We ran r²SCAN+rVV10 with HSE06 band edges on trigonal Tm2O2S(0001) deposited on tetragonal CuGaS2(101) (remark: 4f levels left out) and found that its valence offset (film less substrate) is -0.876 eV and its conduction offset (film less substrate) is 1.07 eV.
We ran r²SCAN+rVV10 with HSE06 band edges on orthorhombic MgB7(011) deposited on rhombohedral GeTe(11-20) and found that its valence offset (film less substrate) is -0.90 eV and its conduction offset (film less substrate) is 0.55 eV.